Calculated properties

According to r2SCAN meta-GGA, Ti2Rh4GaSb in P4/mmm has a calculated bandgap of 0.00 eV. At the HSE06 hybrid DFT level, CsVTeO6 in Ima2 shows a calculated bandgap of 3.49 eV. According to DD-r²SCANH with spin-orbit coupling, Cs2MgH4 in Pnma has a calculated bandgap of 6.44 eV. At the DD-r²SCANH with spin-orbit coupling level, cesium pentafluoroaluminate (Cs2AlF5) in P4/mmm shows a calculated bandgap of 11.38 eV. According to HSE06@PBE, ordered CdI1.5Cl0.5 in R-3m has a calculated bandgap of 2.72 eV. At the HSE06 hybrid DFT level, zinc-blende BP in F-43m (-1% uniaxial strain along [110]) shows a calculated bandgap of 2.03 eV. In the lab, unstrained BP (F-43m) shows a band gap of 2.0 eV (298 K). At the HSE06 hybrid DFT level, calcite-type chromium borate shows a calculated bandgap of 4.52 eV. At the HSE06 hybrid DFT level, IrTeI in P3m1 shows a calculated bandgap of 1.15 eV.